Within DFT (LDA), Ga3Al2As4Sb (R3m) is found to have a cell volume V (hexagonal axes) of 702.6 Å³, a number of formula units Z of 3 and a volume per atom of 23.42 Å³.